{"compound": "VNb3C2N2", "space_group": "P4/mmm", "method": "r2SCAN+SOC", "cell volume V (8 atoms) [Å³]": 84.04}